Calculations on lithium cyanide (LiCN) (space group No. 62) with r²SCAN, harmonic, at constant volume yield a constant-volume heat capacity at 298 K (r2SCAN, harmonic approximation) of 57.0 J/(mol K). Calculations on Gd2BiO2 (space group I4/mmm) with r²SCAN, harmonic, at constant volume yield a constant-volume heat capacity at 298 K (r2SCAN, harmonic approximation) of 108.5 J/(mol K). Calculations on Be2Co3Tm (space group No. 191) with r²SCAN, harmonic, at constant volume yield a constant-volume heat capacity at 298 K (r2SCAN, harmonic approximation) of 126.6 J/(mol K). With r²SCAN+rVV10, harmonic, at constant volume, we obtain for Ga4SbAs3 (space group No. 215) a constant-volume heat capacity at 298 K (r2SCAN, harmonic approximation) of 186.4 J/(mol K). With r²SCAN, harmonic, at constant volume, we obtain for NbZrC2 (space group No. 129) a constant-volume heat capacity at 298 K (r2SCAN, harmonic approximation) of 75.2 J/(mol K). With r²SCAN, harmonic, at constant volume, we obtain for YPt2Zn3 (space group P6/mmm) a constant-volume heat capacity at 298 K (r2SCAN, harmonic approximation) of 144.0 J/(mol K). With r²SCAN, harmonic, at constant volume, we obtain for Heusler TiFe2Si a constant-volume heat capacity at 298 K (r2SCAN, harmonic approximation) of 83.6 J/(mol K). With r²SCAN, harmonic, at constant volume, we obtain for Zn5AuPt6 (space group No. 71) a constant-volume heat capacity at 298 K (r2SCAN, harmonic approximation) of 288 J/(mol K). With r²SCAN+rVV10, harmonic, at constant volume, we obtain for InKTe2 (space group No. 140) a constant-volume heat capacity at 298 K (r2SCAN, harmonic approximation) of 97.6 J/(mol K). With r²SCAN, harmonic, at constant volume, we obtain for Ga3Ni8Ti (space group No. 10) a constant-volume heat capacity at 298 K (r2SCAN, harmonic approximation) of 277 J/(mol K). Calculations on Ti5Si4 (space group No. 92) with r²SCAN, harmonic, at constant volume yield a constant-volume heat capacity at 298 K (r2SCAN, harmonic approximation) of 190.8 J/(mol K). Calculations on AlTi2C MAX phase (element: Al) with r²SCAN, harmonic, at constant volume yield a constant-volume heat capacity at 298 K (r2SCAN, harmonic approximation) of 77.6 J/(mol K). As measured, it has a heat capacity of 78 J/(mol K) (ceramic, 298 K). Calculations on HfAgCsSe2S (space group No. 11) with r²SCAN+rVV10, harmonic, at constant volume yield a constant-volume heat capacity at 298 K (r2SCAN, harmonic approximation) of 143.4 J/(mol K). Calculations on In8Ag8SbTe7S7I (space group No. 1) with r²SCAN, harmonic, at constant volume yield a constant-volume heat capacity at 298 K (r2SCAN, harmonic approximation) of 765 J/(mol K). With r²SCAN, harmonic, at constant volume, we obtain for Ti4LiN5 (space group No. 87) a constant-volume heat capacity at 298 K (r2SCAN, harmonic approximation) of 178 J/(mol K). With r²SCAN, harmonic, at constant volume, we obtain for aluminum chromate (Al2Cr3O12) (space group No. 148) a constant-volume heat capacity at 298 K (r2SCAN, harmonic approximation) of 289 J/(mol K). Calculations on Tl2SeS (space group No. 69) with r²SCAN+rVV10, harmonic, at constant volume yield a constant-volume heat capacity at 298 K (r2SCAN, harmonic approximation) of 96.4 J/(mol K). With r²SCAN, harmonic, at constant volume, we obtain for CrScC2 (space group No. 194) a constant-volume heat capacity at 298 K (r2SCAN, harmonic approximation) of 70.8 J/(mol K). With r²SCAN, harmonic, at constant volume, we obtain for Ba2LaAuO6 (space group No. 7) a constant-volume heat capacity at 298 K (r2SCAN, harmonic approximation) of 211 J/(mol K). With r²SCAN, harmonic, at constant volume, we obtain for Sc2TeS2 (space group Immm) a constant-volume heat capacity at 298 K (r2SCAN, harmonic approximation) of 114.5 J/(mol K). With r²SCAN+rVV10, harmonic, at constant volume, we obtain for La4CS3 (space group No. 13) a constant-volume heat capacity at 298 K (r2SCAN, harmonic approximation) of 185.6 J/(mol K). With r²SCAN+rVV10, harmonic, at constant volume, we obtain for SnHg2Ag3CsAs4Te2Se10 (space group No. 5) (element: Cs) a constant-volume heat capacity at 298 K (r2SCAN, harmonic approximation) of 552 J/(mol K). Calculations on Hg2Ge2AsP3 (space group No. 5) with r²SCAN, harmonic, at constant volume yield a constant-volume heat capacity at 298 K (r2SCAN, harmonic approximation) of 181.6 J/(mol K). Calculations on TaWN (space group P4/nmm) with r²SCAN, harmonic, at constant volume yield a constant-volume heat capacity at 298 K (r2SCAN, harmonic approximation) of 61.8 J/(mol K).